First-principles data

With PET-OMAD-S (machine-learned potential), we obtain for V2Ru3Zn (P4/mmm) (-1.6% uniaxial strain along [001]) a min. optical phonon freq. at Γ (imag. as negative) of 115.1 cm-1.
With r²SCAN+rVV10, we obtain for RuAl(110) on B-ended ReB2(0001) (rhenium diboride structure) an ideal work of separation of 3.68 J m⁻², a work of adhesion (capped at twice the metal surface energy) of 3.68 J m⁻², a contact angle of 69 ° and an interfacial distance of 1.63 Å.
With r2SCAN, we obtain for Y2Cu2O2TeSe (P4mm) a m_e* of 0.37 m_e.
With r²SCAN+U+rVV10 shifted to the HSE06 gap, we obtain for rhombohedral CrF3·3H2O (R3m, No. 160) a real part of the refractive index at 589 nm with the electric field perpendicular to c of 1.51 and a refractive index n_c at 589 nm of 1.46.
Calculations on α-Sr2V2O7 (P-1) with r2SCAN yield an optical dielectric constant calculated with r2SCAN of 3.42.
Calculations on monoclinic Ge2S3 (C2, No. 5) with r²SCAN+D4 yield a mean atomic volume of 25 A^3/atom.
With r²SCAN+rVV10, we obtain for tetragonal Cu3ZnTe4 (I-42m, No. 121) a formation energy from the elements of -0.1 eV per atom.
Calculations on CoSn2 (C2/m) with r2SCAN (remark: metallic, and in good metals electrons carry most of the heat) yield a B/G ratio of 1.94, a speed of longitudinal sound waves of 3.54 km s⁻¹, a shear sound velocity of 1.96 km s⁻¹, a Debye sound velocity v_D of 2.18 km s⁻¹, a Debye temperature (Θ_D) of 238 K and a minimal lattice thermal conductivity (k_min) of 0.56 W/(m K).
With HSE06+SOC, we obtain for electron transport in tetragonal barium calcium tungstate (I4/m, No. 87) a Seebeck coefficient at 600 K and a carrier concentration of 1e+18 cm⁻³ of -685 uV/K, a Seebeck coefficient at 600 K and a carrier concentration of 1e+19 cm⁻³ of -487 uV/K, a Seebeck coefficient at 600 K and a carrier concentration of 1e+20 cm⁻³ of -293 uV/K and a Seebeck coefficient at 600 K and a carrier concentration of 1e+21 cm⁻³ of -125 uV/K.
With r²SCAN+U+rVV10, we obtain for monoclinic Fe2PuI8 (C2/m, No. 12) a magnitude of the spin contribution to the iron magnetic moment in the presence of SOC of 3.56 Bohr magnetons and a magnitude of the spin contribution to the plutonium magnetic moment in the presence of SOC of 4.31 Bohr magnetons.
Calculations on Y3TaO7(010) [C2221] covered by ZnSiN2(010) [Pna21] with r²SCAN+rVV10 yield an ideal work of separation of 1.56 J m⁻², a minimum atom–atom distance between film and substrate of 1.64 Å and a dipole-induced potential shift at the interface of 0.60 eV.
Calculations on tetragonal ZrPt5Zn4 (P4/mmm, No. 123) with r2SCAN yield a nearest-neighbour bond length d(Pt–Zn) of 2.63 Å and a nearest-neighbour bond length d(Zr–Pt) of 2.89 Å.
Calculations on valence-band holes in triclinic barium tetraphosphate (P-1, No. 2) with HSE06+SOC (remark: The holes are so heavy that they may hop rather than move in bands, which the calculation assumes) yield a Seebeck coefficient at 900 K and a carrier concentration of 1e+18 cm⁻³ of 811 uV/K, a Seebeck coefficient at 900 K and a carrier concentration of 1e+19 cm⁻³ of 613 uV/K, a Seebeck coefficient at 900 K and a carrier concentration of 1e+20 cm⁻³ of 414 uV/K and a Seebeck coefficient at 900 K and a carrier concentration of 1e+21 cm⁻³ of 218 uV/K.
With HSE06+SOC, we obtain for electron transport in monoclinic Cu2HgSiSe3S (Cm, No. 8) a Seebeck coefficient at 300 K and a carrier concentration of 1e+18 cm⁻³ of -247 uV/K, a Seebeck coefficient at 300 K and a carrier concentration of 1e+19 cm⁻³ of -91 uV/K and a Seebeck coefficient at 300 K and a carrier concentration of 1e+20 cm⁻³ of -36 uV/K.
With r2SCAN, we obtain for Sc3InS6 (R3) a ⟨ħω_LO⟩ of 44 meV.
Calculations on F on O's site next to a vacancy of Hf in HfZrO4 (Pc) (an ordered alloy) with HSE06 (remark: F_O–v_Hf(+1) can rearrange into a lower defect; the host may rearrange around F_O–v_Hf(+1); the host may rearrange around F_O–v_Hf(0); F_O–v_Hf can rearrange into a lower defect) yield a (+/0) defect level above the top of the valence band of 1.14 eV and a (+/0) defect level below the bottom of the conduction band of 4.45 eV.